Simulation summary

r²SCAN predicts that Sr2SiS4 in P21/m has an E_f of -1.82 eV per atom.
r2SCAN+rVV10 predicts that CaTiSe3 in P63/mmc has a PDOS(EF) of calcium 3d orbitals per eV per atom of Ca of 0.039, a PDOS(EF) of titanium 3d orbitals per eV per atom of Ti of 0.41 and a PDOS(EF) of selenium 4p orbitals per eV per atom of Se of 0.34.